Simulation summary

Crystal	Symmetry	Theory	Result
orthorhombic CuCoF₅ (copper cobalt fluoride)	Immm, no. 71	r2SCAN+U	m_h* (∥ c) 0.59 mₑ; hole effective mass along the b axis 16 mₑ; hole effective mass along a 20 mₑ
Mn3Cr3O8	C2/m	r2SCAN+U	ρ_calc 4.90 g cm⁻³; E_hull (compound itself excluded from the hull) 10 meV per atom